DFT results

monoclinic NaMnHfS₄ in Cm by r²SCAN -> total spin moment per formula unit 4.00 μB
monoclinic SbSe₂I₇ in P2₁/m by r2SCAN+D4 -> total spin moment per formula unit 0.00 μB
tetragonal Ag₃Hg₂Zn₂ in I4/mmm by r²SCAN -> total spin moment per formula unit 0.00 μB
tetragonal Na₂Mn₁₃Ge₃ in I4/mmm by r²SCAN (remark: the magnetic order is undecided) -> total spin moment per formula unit 11.95 μB
monoclinic Cu₄FeS₁₀ in C2/m by GGA-PBE -> total spin moment per formula unit 0.00 μB
A15 trivanadium silicide by r²SCAN (remark: the magnetic order is undecided) -> total spin moment per formula unit 0.75 μB
tetragonal Au₂CoSn in P4mm by GGA-PBEsol (remark: another spin order may be lower) -> total spin moment per formula unit 1.09 μB
hexagonal NbWC₂ in P-6m2 by r²SCAN (remark: the magnetic order is undecided) -> total spin moment per formula unit 0.39 μB
cubic PaPt₅ in F-43m by r²SCAN -> total spin moment per formula unit 0.00 μB
orthorhombic Sc₁₁Ga₂₀NbO₄₈ in F222 by r²SCAN (remark: the magnetic order is undecided) -> total spin moment per formula unit 2.00 μB
tetragonal Ni₃₁Ir in I4/mmm by r²SCAN -> total spin moment per formula unit 23.41 μB
orthorhombic Co₄PtNi in Pmm2 by optB88-vdW (remark: another spin order may be lower) -> total spin moment per formula unit 7.47 μB
tetragonal FeCo₂Ga₃ in P4/mmm by DFT-LDA -> total spin moment per formula unit 0.00 μB
rhombohedral Ta₃Co₂Si₂Te₂ in R3m by r2SCAN+rVV10 (remark: the magnetic order is undecided) -> total spin moment per formula unit 0.52 μB
Y2CuFeO5 in P31m by r2SCAN+U -> total spin moment per formula unit 0.00 μB
cubic RbKBi₂O₆ in Fm-3m by r²SCAN -> total spin moment per formula unit 0.00 μB